DFT-PBE run on CaMgO6Ti2 (Imm2, no. 44) finished: unit cell volume = 220.7 Å³, number of formula units Z = 2, volume per atom = 11.03 Å³
hybrid DFT (HSE06) run on matlockite-type barium fluoroiodide finished: volume of the unit cell = 178.3 Å³, number of formula units Z = 2
r2SCAN+rVV10 run on AcCl4Cu (P4/nbm, no. 125) finished: unit cell volume (Z = 2) = 299.5 Å³, volume per atom = 24.96 Å³
DFT-PBEsol run on Ba3CdPb2Sr2Te8 (C2/m, no. 12) finished: unit cell volume (Z = 2) = 1173 Å³